Simulation summary

[r²SCAN] K3Pu2O7 (I4/mmm): energy above the convex hull = 49 meV/atom, cohesive energy (E_coh) = 4.97 eV/atom, DOS at E_F = 0.23 per eV per atom, Sommerfeld parameter γ from the bare DOS at E_F = 6.6 mJ/(mol K²), ρ_calc = 6.02 g/cm^3, DFT+SOC formation energy = -2.635 eV/atom